| compound | symmetry | functional | remark | result |
|---|---|---|---|---|
| post-perovskite Fe2O3 | Cmcm | MACE-MPA-0 (machine-learned potential) | - | unit cell volume 201.7 Å³; number of atoms in the cell 20 |
| Hf2Rh2Au | P4/mbm | DFT (PBEsol) | - | unit cell volume 172.9 Å³; number of formula units Z 2 |
| InGa2N3 | P3m1 | DFT (PBEsol) | - | unit cell volume 152.4 Å³; number of atoms in the cell 12; volume per atom 12.70 Å³ |
| YInTe2 | R-3m | DFT (PBEsol) | - | unit cell volume (hexagonal axes) 382.8 Å³; number of atoms in the cell 12; volume per atom 31.90 Å³ |
| Ba4O3 | R-3m | r2SCAN+rVV10 | - | unit cell volume (hexagonal axes) 541.8 Å³; number of atoms in the cell 21; volume per atom 25.80 Å³ |
| Ta4WCr | P4/mmm | PET-OMat-S (machine-learned potential) | - | unit cell volume (Z = 1) 100.7 Å³ |
| NaCl-type ScS | - | DFT-LDA | - | unit cell volume 133.2 Å³; number of formula units Z 4 |
| CdAc2O4 | Fmmm | DFT (PBEsol) | doubtful: it relaxed to a cell whose proportions differ from the given one's by over 8% | unit cell volume (Z = 4) 462.7 Å³ |